Within HSE12s, Ge3Y in Cmcm (biaxial ε_∥ = -1%, (100) plane) is found to have a mean density of states in a window of roughly ±0.2 eV centred on E_F of 0.308 states/eV per atom.